## BiTlTe2 (R-3m)
r2SCAN+rVV10 and r2SCAN results
Fröhlich coupling constant α for electrons: 0.360
conduction-band polaron binding energy: 5.1 meV
electron polaron mass: 0.13 m_0
mean energy of the longitudinal polar phonons: 14 meV

## La4CaSi3O13 (P6_3)
DFT-r2SCAN results
Fröhlich coupling constant α for electrons: 4.77
conduction-band polaron binding energy: 267 meV
Fröhlich coupling constant α for holes: 8.95
mean energy of the longitudinal polar phonons: 52 meV

## WYN3 (Pmc2_1)
DFT-r2SCAN results
Fröhlich coupling constant α for electrons: 0.925
conduction-band polaron binding energy: 68 meV
electron polaron mass: 0.75 m_0
Fröhlich coupling constant α for holes: 1.23
E_b (hole polaron): 90 meV
hole-polaron mass m_pol: 1.5 m_0

## CaYCuSe3 (Cmcm)
DFT-r2SCAN results
Fröhlich coupling constant α for electrons: 1.72
conduction-band polaron binding energy: 48 meV
electron polaron mass: 1.1 m_0
Fröhlich coupling constant α for holes: 1.66
E_b (hole polaron): 47 meV
hole-polaron mass m_pol: 1.1 m_0